Calculated properties

PBEsol with the coupling to phonons gives CrSi2-type HfSn2 a Sommerfeld coefficient γ of 3.82 mJ/(mol K²).
GGA-PBEsol gives HfBH (R-3m) (wavelength: 633, thickness: 10) a least plasma energy over polarisations of 4.36 eV, a reflectance at 633 nm of 55 %, a plasmonic quality −ε1/ε2 at 633 nm of 0.13, a lightness L* of 77, a redness a* of 1 and a yellowness b* of 7.
GGA-PBEsol gives LaRh2B2 (I4/mmm) a phonon-limited resistivity at 300 K of 18.6 μΩ cm.
r2SCAN meta-GGA gives Ca2ZnAl3 (R-3m) a density of 3.03 g/cm³, an energy above competing phases of 12 meV/atom, a cohesive energy of 3.08 eV/atom and a states at Fermi level of 0.49 per eV per atom.
HSE06 hybrid DFT predicts that Cu3TeS3Br (R3m) has a magnetic moment of 0.00 μB per atom.
PET-OMAD, anharmonic (SCPH) (on a structure that the potential relaxed and DFT didn't) gives TlAgF4 (R-3m) (temperature: 300) a lowest static frequency in the superlattice at 300 K by SCPH in a learned potential of 29 cm⁻¹, a static frequency of the softest mode that doubles the cell at 300 K by SCPH in a learned potential of 29 cm⁻¹, a static frequency of the lowest optical mode at Γ, if it's polar, at 300 K by SCPH in a learned potential of 56 cm⁻¹, an anharmonicity σ at 300 K by SCPH in a learned potential of 0.41, a vibrational free energy at 300 K by SCPH in a learned potential of -20.9 meV per atom and a temperature from which it is stable by SCPH in a learned potential of 0.0 K.
DD-r²SCANH with spin-orbit coupling predicts that ZrSnO3 (R3m) has a theoretical band gap of 4.32 eV.
anisotropic Eliashberg theory in r²SCAN predicts that LaAl2Ge2 (P-3m1) has a superconducting temperature by anisotropic Eliashberg theory in r2SCAN of 0.2 K.
r2SCAN meta-GGA gives Na3PO4 (P-43n) (no spin) a volume of 12.8 Å³ per atom.
G0W0 from r²SCAN predicts that KSnCl3 (potassium trichlorostannate) (P212121) (start: r²SCAN) has a least direct gap by G0W0 from r2SCAN of 5.62 eV and an excess of the least direct gap over the band gap by G0W0 from r2SCAN of 0.34 eV.
r²SCAN+D3(BJ) gives a two-dimensional (2D) nanosheet of GeSSe (P3m1) (1 layer thick) a cleavage energy of 0.32 J/m².
r2SCAN meta-GGA gives NbPdP (Pnma) a formation energy of -0.73 eV per atom.